Na2CaSc2O5 (space group Cm) / HSE06 / net magnetic moment per formula unit: 0.00 μB
Ti3Co2Ga3 (space group P4/mmm) / r2SCAN / net magnetic moment per formula unit: 0.00 μB
RuTaO4 (space group I41md) / PBEsol / net magnetic moment per formula unit: 0.68 μB
CeB4 (space group P4/mbm) / PBE / net magnetic moment per formula unit: 0.00 μB
La2YO3TeI (space group P4/nmm) / r2SCAN / net magnetic moment per formula unit: 0.00 μB
ZrFePt4 (space group F-43m) / PBEsol (remark: another spin order may be lower) / net magnetic moment per formula unit: 2.87 μB
Cs4Na3Ac7O14 (space group R3m) / r2SCAN / net magnetic moment per formula unit: 0.00 μB
C15 LaRu2 (space group Fd-3m) / r²SCANh / net magnetic moment per formula unit: 1.93 μB
Fe4CoSi (space group P4/mmm) / HISS (remark: other calculations of this phase find no net moment) / net magnetic moment per formula unit: 12.81 μB
cubic SrVO3 (space group Pm-3m) / LDA (remark: doubtful) / net magnetic moment per formula unit: 0.14 μB
Dy3Cu3Sb4 (space group I-43d) / HSE06 (remark: 4f moments left out) / net magnetic moment per formula unit: 0.00 μB
Ca5In2Pb13 (space group P4/m) / r2SCAN / net magnetic moment per formula unit: 0.00 μB
LiSrPuCl6 (space group P-31c) / r²SCAN+rVV10 / net magnetic moment per formula unit: 5.00 μB
BiGaO3 (space group Ia-3) / r2SCAN / net magnetic moment per formula unit: 0.00 μB
orthorhombic BeSiN2 (space group Pna21) / r2SCAN / net magnetic moment per formula unit: 0.00 μB
Sc2Fe17C3 (space group R-3m) / PBEsol (remark: another spin order may be lower) / net magnetic moment per formula unit: 28.72 μB
Zn2ScNbO6 (space group R3) / r2SCAN / net magnetic moment per formula unit: 0.00 μB
Ti2AuC MAX phase / PBEsol / net magnetic moment per formula unit: 0.00 μB
Mg2CoSe3 (space group R-3m) / r²SCAN+rVV10 (remark: the magnetic order is undecided) / net magnetic moment per formula unit: 0.00 μB
ZrNbMn2 (space group I4/mmm) / r2SCAN / net magnetic moment per formula unit: 0.00 μB
Y2Nb3FeGe4 (space group C222) / r2SCAN (remark: another spin order may be lower) / net magnetic moment per formula unit: 2.84 μB
Os2Al2Si (space group P4/mmm) / r2SCAN / net magnetic moment per formula unit: 0.00 μB
Y2ZnAs2Se (space group Pnma) / r²SCAN+rVV10 / net magnetic moment per formula unit: 0.00 μB
TiOs3Al2 (space group P-3m1) / r2SCAN / net magnetic moment per formula unit: 0.00 μB
Zn2InF8 (space group P-1) / r²SCAN+rVV10 / net magnetic moment per formula unit: 1.00 μB
chalcopyrite CuBSe2 / PBEsol / net magnetic moment per formula unit: 0.00 μB
Na2Tl3OsO6 (space group C2/m) / r2SCAN / net magnetic moment per formula unit: 1.00 μB
Zr2MnRu (space group Fm-3m) / r2SCAN / net magnetic moment per formula unit: 2.26 μB
Na2C2 (disodium acetylide) (space group Cmce) / r2SCAN / net magnetic moment per formula unit: 0.00 μB
CdCrF6 (space group R-3) / vdW-DF-cx / net magnetic moment per formula unit: 2.0 μB
Cs2K2Ge4Ta2O15 (space group C2) / r2SCAN / net magnetic moment per formula unit: 0.00 μB
olivine cobalt(II) orthosilicate / r²SCAN+U / net magnetic moment per formula unit: 0.00 μB